DFT results

r²SCAN predicts that Mg2Fe3Ge (R-3m, No. 166) (remark: other calculations of this phase find no net moment) has a net magnetic moment per f.u. of 6.46 μB. r2SCAN+U+rVV10 predicts that Tl2WCl6 (I4/mmm, No. 139) has a net magnetic moment per f.u. of 0.00 μB.